Compound & Space group & System & Functional & Isotropic part of the surface stress tensor (positive for tension) [N/m] \\
\hline
(1 0 1) tetragonal PbU surface & I41/amd & Pb termination above U & r2SCAN & 0.9 \\